Computed values

r2SCAN meta-GGA gives GeS4Sr2 (space group Ama2) a density of 3.44 g/cm³, an energy above competing phases of -45 meV/atom and a cohesive energy of 4.39 eV/atom. As measured, GeS4Sr2 (monoclinic, P21/m) has a density of 3.51 g/cm³.

r2SCAN meta-GGA predicts that YAgMgF6 (space group P42nm) has a density of 4.24 g/cm³.

r2SCAN meta-GGA gives Cu5O13P3 (space group P21/m) a density of 4.22 g/cm³.

r2SCAN meta-GGA predicts that Cd2SnGeP3As (space group Pc) has a density of 4.873 g/cm³, a mean distance to the nearest neighbour of 2.434 Å, a lattice constant a of 7.108 Å, a lattice constant b of 8.311 Å, a lattice constant c of 8.264 Å and a β of the conventional cell of 125.4 °.

r2SCAN+rVV10 predicts that Cu2GaBTe4 (space group I-42m) has a density of 6.19 g/cm³, an energy above competing phases of 107 meV/atom and a cohesive energy of 3.52 eV/atom.

r2SCAN+rVV10 gives amorphous 62.5SnO2-13.6In2O3-15.9HfO2-8ZnO (mol%) (remark: a learned potential made the glass) a density of 6.930 g/cm³, a Young's modulus of 121.696 GPa, a mean coordination of the cations of 5.813, a mean bond length of 2.089 Å and a formation energy of -2.033 eV/atom.

r2SCAN meta-GGA gives Bi3MgO6 (space group R-3) a density of 8.18 g/cm³, an energy above competing phases of 109 meV/atom, a cohesive energy of 4.02 eV/atom and a states at Fermi level of 0.31 per eV per atom.

r2SCAN meta-GGA predicts that BBe3CuS5 (space group C2221) has a density of 3.04 g/cm³, an energy above competing phases of 13 meV/atom and a cohesive energy of 4.52 eV/atom.

r2SCAN meta-GGA gives BaBeO2 (space group I-42d) a density of 5.87 g/cm³, an energy above competing phases of 202 meV/atom and a cohesive energy of 5.59 eV/atom.

r2SCAN meta-GGA gives Hf4Mo (space group P213) (no spin) a density of 12.85 g/cm³, a cohesive energy of 6.13 eV/atom and a states at Fermi level of 1.289 per eV per atom.

r2SCAN+rVV10 predicts that ZnIn2S4 (space group P3m1) has a density of 4.42 g/cm³ and a cohesive energy of 3.52 eV/atom. In experiments on ZnIn2S4 ((III)a layered polytype, R3m), the density is 4.38 g/cm³.

r2SCAN+rVV10 gives amorphous Si0.64Al0.36O0.693N0.751 (remark: a learned potential made the glass) a density of 2.922 g/cm³, a Young's modulus of 171.718 GPa, a mean coordination of the cations of 4.086, a mean bond length of 1.750 Å and a formation energy of -1.979 eV/atom.